According to r2SCAN with HSE06 band edges, gadolinium at the lanthanum position in La$_6$WO$_{12}$ (space group R$\bar{3}$) (remark: further charges may be stable) has a zero-phonon line (ZPL) for electron capture at q = +1 of 3.67 eV, a Franck–Condon shift for electron capture at charge +1 of 1.30 eV, a ⟨ħω⟩ (e⁻ capture, initial q = +1) of 47 meV, a lower bound to the Huang-Rhys S factor for electron capture at a centre in charge state +1 of 27.5, a classical electron capture barrier for charge state +1 of 1.07 eV and a photoluminescence peak energy for radiative recombination of a conduction-band electron with the defect in charge state +1 of 2.36 eV.